First-principles data

Al2 Dy3 Ni6 [Im-3m] was studied in DFT (r2SCAN), where its density of electronic states at ε_F equals 0.56 per eV per atom.